Calculated properties

Crystal; Space group; Method; Remark; Result
Mg3Pt3Al2; Immm, no. 71; r2SCAN; -; "unit-cell volume 249.9 Å³; number of atoms in the cell 16"
Zr5Au3; P4/mmm, no. 123; r2SCAN; -; "unit-cell volume (Z = 1) 166.6 Å³; volume per atom 20.82 Å³"
C11H11N3O4; P-1; r2SCAN+rVV10; -; unit-cell volume (58 atoms) 501.1 Å³
NbNiSi; Pnma; r2SCAN; -; "unit-cell volume 160.7 Å³; number of formula units Z 4; volume per atom 13.39 Å³"
Ta4ZnGaC2; P-6m2, no. 187; SevenNet-l3i5 (machine-learned potential); -; "unit-cell volume 114.8 Å³; number of atoms in the cell 8"
FeCo2Ni3; P4mm, no. 99; MACE-MPA-0 (machine-learned potential); -; "unit-cell volume 66.75 Å³; number of formula units Z 1; volume per atom 11.12 Å³"
Na2Ni2PaS4; C2/m, no. 12; r2SCAN; -; "unit-cell volume 341.8 Å³; number of formula units Z 2; volume per atom 18.99 Å³"
LuMoSi; Pnma, no. 62; r2SCAN; -; unit-cell volume (12 atoms) 215.9 Å³
RbKF2; P4/mmm, no. 123; PBEsol; -; "unit-cell volume 81.64 Å³; number of atoms in the cell 4"
BiTiNbO6; P1, no. 1; r2SCAN+U; -; "unit-cell volume 242.5 Å³; number of formula units Z 2; volume per atom 13.47 Å³"
Co2NiSi3; C2/m, no. 12; PBEsol; -; "unit-cell volume 130.9 Å³; number of atoms in the cell 12"
K2AlGaTe4; I-42m, no. 121; PBEsol; -; "unit-cell volume 497.1 Å³; number of formula units Z 2"
platinum digermanide; Fm-3m, no. 225; rMS-RPBEl; -; "unit-cell volume 216.6 Å³; number of formula units Z 4"
spinel trisilicon tetranitride; -; PET-OMat-S (machine-learned potential); -; unit-cell volume (56 atoms) 472.2 Å³
C4H20B4Cl2N2O6; P-1, no. 2; rVV10; -; "unit-cell volume 355.3 Å³; number of atoms in the cell 38; volume per atom 9.351 Å³"
SnMoTe4; Pmmn, no. 59; SCAN+rVV10; -; "unit-cell volume 344.5 Å³; number of atoms in the cell 12"
W3B2C2; P63/mmc, no. 194; r2SCAN; -; "unit-cell volume 138.9 Å³; number of formula units Z 2"
Ti2CuIn; P4/mmm, no. 123; r2SCAN; -; "unit-cell volume 66.73 Å³; number of formula units Z 1"
CaZnGe2; R-3m; HSE06; -; "unit-cell volume (hexagonal axes) 262.6 Å³; number of atoms in the cell 12; volume per atom 21.88 Å³"
CsRbCaBrI3; Imm2, no. 44; MS-B86bl; -; "unit-cell volume 725.8 Å³; number of atoms in the cell 14"
BaCaHf2O6; P4/mmm, no. 123; MACE-MPA-0+D3(BJ) (machine-learned potential); -; unit-cell volume (10 atoms) 141.1 Å³
Sc2NiPd; P4/mmm; r2SCAN; -; "unit-cell volume 66.88 Å³; number of atoms in the cell 4; volume per atom 16.72 Å³"
Rb2EuP4O12; I-4, no. 82; r2SCAN; -; "unit-cell volume 593.2 Å³; number of atoms in the cell 38; volume per atom 15.61 Å³"
Cd6SeSTe4; P3, no. 143; LDA; -; "unit-cell volume 359.8 Å³; number of formula units Z 1"
TaW2Mo; C2/m, no. 12; PBEsol; -; unit-cell volume (8 atoms) 127.9 Å³
Cs2KLaAs2; Ibam, no. 72; r2SCAN; -; "unit-cell volume 1007 Å³; number of formula units Z 4; volume per atom 41.94 Å³"
Zr3Si3TeSe2; Cmm2; r2SCAN+rVV10; -; "unit-cell volume 721.1 Å³; number of formula units Z 4"
NaRuBi2O6; P21/c; HSE06; not the ground state; "unit-cell volume 274.8 Å³; number of formula units Z 2"
elemental silicon-I; -; r2SCAN; -; "unit-cell volume 161.0 Å³; number of atoms in the cell 8"
CuTe2; Pa-3; LDA; -; unit-cell volume (Z = 4) 268.2 Å³
Zn2HgAsI3; Pm; PET-OMAD-S (machine-learned potential); -; "unit-cell volume 233.8 Å³; number of atoms in the cell 7"
Na2GeSSe2; Cmc21; r2SCAN; -; "unit-cell volume 656.5 Å³; number of atoms in the cell 24"